Al₄Pt₁₃La₆ (Im3̄m) was studied in r2SCAN meta-GGA, where its electric field gradient (EFG) Vzz at lanthanum nuclei equals 14.7 ×10²¹ V/m², its asymmetry parameter of the electric field gradient at La equals 0.00, its absolute value of the nuclear quadrupole coupling constant of lanthanum equals 73.1 MHz, its highest ν_NQR(La) equals 15.7 MHz, its electric field gradient (EFG) Vzz at aluminum nuclei equals 4.19 ×10²¹ V/m² and its asymmetry parameter of the electric field gradient at Al equals 0.00. GdZnGa (P63/mmc) was studied in r2SCAN meta-GGA, where its Gd 5d PDOS at EF (states/eV/Gd atom) equals 0.87, its Gd 4f PDOS at EF (states/eV/Gd atom) equals 0.036, its Zn 3d PDOS at EF (states/eV/Zn atom) equals 0.018, its Ga 4s PDOS at EF (states/eV/Ga atom) equals 0.007 and its Ga 4p PDOS at EF (states/eV/Ga atom) equals 0.49. RbNa2Bi (Pmmn) was studied in r²SCAN+rVV10, where its average electron effective mass equals 0.09 m0. Within r²SCAN with HSE06 band edges, the point defect Moᵢ in alpha-Al₂O₃ (R3̄c) is found to have an unpaired electron count at charge +5 of 1, an unpaired electron count at charge +4 of 2, an unpaired electron count at charge +3 of 3, an unpaired electron count at charge +2 of 2, an unpaired electron count at charge +1 of 1 and an unpaired electron count at charge 0 of 0.00. Within r2SCAN meta-GGA, L12-ordered Pt₃Co is found to have a free-carrier plasma frequency of 6.43 eV, a root-mean-square Fermi velocity of 5.41 ×10⁵ m/s, a ρλ of 7.16 ×10⁻¹⁶ Ω m² and a charge-current spin polarization Pj of 11 %. corundum-type Ti₂O₃ was studied in PBEsol+DMFT, where its max. long-lived d moment (PM state) equals 0.166 μ_B, its instantaneous d-shell moment (maximum over sites) equals 1.329 μ_B and its quasiparticle mass enhancement factor m*/mb equals 1.352. Ru₂AgBaO₈ (C2/m) was studied in r2SCAN meta-GGA (remark: has imaginary modes), where its minimum phonon frequency (negative if imaginary) equals -73 cm^-1. Within r2SCAN meta-GGA, NiErSi (Pnma) is found to have an E_form of -0.88 eV per atom. Within r2SCAN meta-GGA, Hg₃Tb (P6₃/mmc) is found to have a worst-axis ρ0λ of 15.5 ×10⁻¹⁶ Ω m². Within r2SCAN meta-GGA, In₃Pt₂Mg (Pmc2₁) is found to have a volume-normalized absorption cross section of a small nanosphere in water (400–700 nm) of 15 μm²/μm³ and a volume-normalized absorption cross section of a small nanosphere in water (700–1350 nm) of 4.3 μm²/μm³. Within r2SCAN meta-GGA, MnB₄ (Immm) is found to have a D_calc of 4.481 g/cm^3, a mean nearest-neighbour distance of 1.773 angstrom, a unit-cell edge length a of 2.947 angstrom, a lattice parameter b of 4.619 angstrom, a c lattice constant of 5.346 angstrom and an average of the 12 shortest interatomic distances from the Mn site of 2.140 angstrom. As measured, MnB4 (monoclinic) has a density of 4.45 g/cm³ (theoretical density). AlGa₃Mg₄Sr₂ (P4̄m2) was studied in r2SCAN meta-GGA, where its real part of the dielectric function at 633 nm equals -3.7 and its imaginary part of the relative permittivity at 633 nm equals 17. TaCs₂F₇ (C2/c) was studied in r2SCAN meta-GGA, where its r²SCAN energy gap without spin-orbit interaction equals 6.17 eV. Within r2SCAN meta-GGA, the (001) surface of FePd3Pb (I4/mmm) (slab: large) is found to have a r²SCAN adsorption energy of H of 0.12 eV, a r²SCAN adsorption energy of O of 1.87 eV and a hydrogen adsorption energy minus oxygen adsorption energy with the r2SCAN meta-GGA functional of -1.75 eV. Mg2Ag2Sn (P4/mbm) was studied in r2SCAN meta-GGA, where its electric field gradient (EFG) Vzz at tin nuclei equals 4.75 ×10²¹ V/m² and its asymmetry parameter of the electric field gradient at Sn equals 0.00. Within r2SCAN meta-GGA, RhNiCaSi₂ (I4̄m2) is found to have a volume-normalized absorption cross section of a small nanosphere in water (400–700 nm) of 23 μm²/μm³ and a volume-normalized absorption cross section of a small nanosphere in water (700–1350 nm) of 5.7 μm²/μm³.